Formula & Space group & System & Method & net magnetic moment μ [μ_B/atom] \\
\hline
Ni2SiO4 & Fd-3m & at 20 GPa & HSE06 & 0.6 \\